r2SCAN+rVV10 and r2SCAN predicts that Cd2Ge2As3P (space group No. 5) has a ⟨ε∞⟩ of 13.23.

r²SCAN gives 3R-molybdenum sulfide selenide (space group No. 160) a ⟨ε∞⟩ of 12.60, an orientationally averaged static dielectric constant ε(0) of 12.8, a mean energy ⟨ħω⟩ of the polar phonon modes of 34 meV and an average phonon energy of 31 meV.

r2SCAN+rVV10 and r2SCAN predicts that arsenic triselenide (As2Se3) (space group No. 164) has a ⟨ε∞⟩ of 24.82. Measurements on As2Se3 (phase not stated) find an electronic permittivity of 10.5 (along a, 300 K).

r2SCAN+rVV10 and r2SCAN predicts that stannite Cu2ZnSiTe4 has a ⟨ε∞⟩ of 11.13.

r²SCAN gives TiS3 (space group P21/m) a ⟨ε∞⟩ of 9.70, an orientationally averaged static dielectric constant ε(0) of 13.3, a mean energy ⟨ħω⟩ of the polar phonon modes of 41 meV and an average phonon energy of 32 meV.